BaInGa2 in Pnma
functional: DFT-r2SCAN
Ba-site Vzz: -0.49 ×10²¹ V/m²
ηQ(Ba): 0.05
absolute value of the nuclear quadrupole coupling constant of barium: 2.81 MHz
highest pure quadrupole resonance frequency of barium: 1.41 MHz
In-site Vzz: -3.82 ×10²¹ V/m²
ηQ(In): 0.58

Y2NiGaSi5 in Amm2
functional: DFT-r2SCAN
compression modulus: 95 GPa

Mo2OCl8 in C2/m
functional: r2SCAN+U+rVV10
average electron effective mass: 3.50 mₑ

Li7NbO6 in R3
functional: DFT-r2SCAN
high-frequency dielectric constant ε∞ (r2SCAN): 3.39

KNaZnS2 in C2/c
functional: r2SCAN+rVV10
ΔHf: -1.20 eV atom⁻¹

CoPd3O6 in Cmmm
functional: r2SCAN+U
Co-site Vzz: 8.87 ×10²¹ V/m²
ηQ(Co): 0.06
absolute value of the nuclear quadrupole coupling constant of cobalt: 90.1 MHz
highest pure quadrupole resonance frequency of cobalt: 19.3 MHz

ZnInGaTe4 in I-4
functional: r2SCAN+rVV10
Pugh's ductility index (B/G): 1.76
longitudinal acoustic velocity: 3.28 km/s
shear wave velocity: 1.87 km/s
average elastic wave velocity vm: 2.07 km/s
T_Debye: 195 K
theoretical minimum κL: 0.39 W/(m·K)

YZrCu3 in Cmcm
functional: DFT-r2SCAN
Cu–Cu nearest-neighbor distance: 2.41 Å
Zr–Cu nearest-neighbor distance: 2.75 Å
Y–Cu nearest-neighbor distance: 2.95 Å

C14H34N12O12S4 in P-1
functional: r2SCAN+rVV10
electron effective mass at 13° from [11−1]: 12 mₑ

K2CoPt2S4 in C2/m
functional: DFT-r2SCAN
spin-orbit-corrected cohesive energy E_coh: 3.96 eV atom⁻¹

K2PtNp3O12 in R-3m
functional: DFT-r2SCAN
Nv at room temperature: 5.2e+19 per cm³
splitting between the top valence band and the next same-spin band: 0.05 eV
energy separation between the spin-up and spin-down valence-band maxima: 0.02 eV

C4H2KN3O in P2_1/c
functional: r2SCAN+rVV10
exfoliation energy of the unrelaxed monolayer: 30.8 meV Å⁻²
centre-to-centre layer separation in the crystal: 9.48 Å
shortest interlayer contact distance d_min: 1.84 Å

YMo2SbO9 in C2/c, F replacing O (F_O), site 8f at 0.08 0.01 0.9
functional: DFT-HSE06
trap level Et − Ev (+1/0): 2.59 eV
trap depth Ec − Et (+1/0): 1.64 eV
trap level Et − Ev (0/-1): 3.94 eV
trap depth Ec − Et (0/-1): 0.29 eV

alpha-ZrF4, at 600 K
functional: DFT-r2SCAN
third-order force as a percentage of the second-order force for classical thermal displacements: 22
percentage of the inverse lifetime of heat-carrying phonons due to four-phonon collisions: 11
off-diagonal contribution to lattice thermal conductivity in percent: 37

Hf3Zr3CrBi2 in P-62m
functional: DFT-r2SCAN
magnitude of ms(Cr) with SOC: 2.50 μ_B
total spin magnetization with SOC: 2.62 μB per formula unit

V4Mo3Ru in P4/mmm
functional: DFT-r2SCAN
intraband plasma frequency: 5.85 eV
root mean square (RMS) electron velocity on the Fermi surface: 6.15 ×10⁵ m/s
figure of merit ρ0λ: 9.82 ×10⁻¹⁶ Ω m²
plasma frequency along the direction where it is lowest: 5.69 eV
plasma frequency along the direction where it is highest: 6.16 eV
product of resistivity and electron mean free path along the most favourable axis: 9.19 ×10⁻¹⁶ Ω m²